Simulation summary

At the r2SCAN level, amorphous Ni64Al20P16 (remark: a learned potential made the glass; this method failed its lab check) shows a thermal conductivity (electronic + lattice) at 300 K of 5.52 W/m·K, an electronic part of the thermal conductivity (κel) at 300 K of 4.77 W/m·K and a phonon thermal conductivity at 300 K of 0.75 W/m·K.